Computed values

LDA predicts that Al8P3As2Sb3 (Pm, no. 6) has a theoretical band gap Eg of 0.62 eV.
r²SCAN+rVV10 gives LaLuN2 (R-3m, no. 166) a theoretical band gap Eg of 0.34 eV.
HSE06@PBE gives B3 BeSe (-0.75% strain applied along the [111] axis) a theoretical band gap Eg of 3.38 eV. Measurements on unstrained BeSe (F-43m) find a band gap of 4.0 eV.
HSE06 gives Rb2PdBr4 (P4/mmm, no. 123) a theoretical band gap Eg of 2.67 eV.
PBE0@PBE gives minrecordite CaZnC2O6 a theoretical band gap Eg of 7.02 eV.
PBE0 predicts that SrSnTe2 (P4/mmm) has a theoretical band gap Eg of 1.14 eV.
GW (G₀W₀@r²SCAN) gives Li7N2Br (R-3m, no. 166) (start: r²SCAN) a theoretical band gap Eg of 2.93 eV.
HSE06@PBE gives SiGe5N8 (Pm, no. 6) (+1.5% biaxial strain parallel to (001)) a theoretical band gap Eg of 3.79 eV.
HSE06 predicts that Bi2ScAlO6 (P4/mmm, no. 123) (external pressure of 8 GPa) has a theoretical band gap Eg of 2.07 eV.
r²SCAN predicts that CaNiCl3 (Pm-3m) has a theoretical band gap Eg of 0.00 eV.
HSE06@PBE gives GeSnO2 (P4mm, no. 99) a theoretical band gap Eg of 1.34 eV.
r²SCAN+rVV10 gives Ra2BaCaBi2 (Immm, no. 71) a theoretical band gap Eg of 0.00 eV.